DFT results

crystal, symmetry, theory, formation energy from the elements [eV per atom]
C12H17ClN4O, P-1, r2SCAN+rVV10, -0.17
GdAsTe, Pnma, r2SCAN+rVV10, -1.38
TlPaTiO5, C2/c, r²SCAN, -3.06
AgCoP, F-43m, r²SCAN, 0.19